DFT results

Bi13NaSc26 (I4/mmm) was studied in r²SCAN+rVV10 (remark: the magnetic order is undecided), where its net moment per formula unit equals 10.03 μB.
CdNNi3 (Pm-3m) was studied in LDA, where its total magnetic moment per formula unit equals 0.00 μB.
Au9Ir3Li4 (I4/mmm) was studied in r2SCAN, where its total magnetization equals 0.00 μB per formula unit.
CrCu2F9 (P-3c1) was studied in r²SCAN+U, where its magnetic moment per formula unit equals 0.00 μB.
Within r2SCAN, Ca5MnP4 (Cm) is found to have a net magnetic moment of 0.00 μB per formula unit.
P4SY5 (I4/mmm) was studied in r²SCAN+rVV10, where its total magnetic moment equals 0.00 μB per formula unit.
Within r2SCAN, AlC12Si10V (P-42m) is found to have a net magnetic moment of 0.00 μB/formula unit.
CoIr3Ga4 (Im-3m) was studied in BEEF-vdW, where its magnetic moment equals 0.54 μB/formula unit.
Al2CrO8Te (Cmmm) was studied in PBEsol (remark: another spin order may be lower), where its net magnetic moment per f.u. equals 2.00 μB.
Co2Cs2K2O5 (P21/c) was studied in PBE+U, where its total magnetic moment equals 0.00 μB/formula unit.
Within HSE06, Co3Ni2Pt (P3m1) (remark: doubtful: the cell isn't fully relaxed; another spin order may be lower) is found to have a net moment per formula unit of 8.08 μB.
CsCu2NbTe4 (Ama2) was studied in r²SCAN+rVV10, where its magnetic moment equals 0.00 μB/formula unit.
OV (Cmcm) was studied in r²SCAN+U, where its magnetic moment per formula unit equals 0.00 μB.
Within r²SCAN+rVV10, NbO4Sn (Cmmm) is found to have a magnetic moment of 0.00 μB per formula unit.
Os4ScSi2 (P42/mnm) was studied in r2SCAN, where its magnetic moment per formula unit equals 0.00 μB.
F6FeIn (P-1) was studied in LDA, where its net moment per formula unit equals 0.00 μB.
Ag2Br2HgTe (Cmc21) was studied in r²SCAN+rVV10, where its net moment equals 0.00 μB/formula unit.
CoPt7 (Fm-3m) was studied in LDA (VWN) (remark: doubtful), where its magnetic moment per formula unit equals 3.53 μB.
Within r2SCAN, Ag2HgGeSe4 (I-42m) is found to have a net magnetic moment of 0.00 μB per formula unit.
AsBiO5Si (P-1) was studied in r2SCAN, where its magnetic moment per formula unit equals 0.00 μB.
Mo5Nb6Ru (Immm) was studied in r2SCAN, where its net magnetic moment equals 0.00 μB/formula unit.
Within r2SCAN, Ti4TaN3 (Cmcm) is found to have a total magnetization of 0.00 μB per formula unit.
Within r2SCAN, Cd4HgO5 (I4/m) is found to have a net magnetic moment per f.u. of 0.00 μB.
HgThSe2 (R-3m) was studied in r²SCAN+rVV10, where its net magnetic moment equals 0.00 μB per formula unit.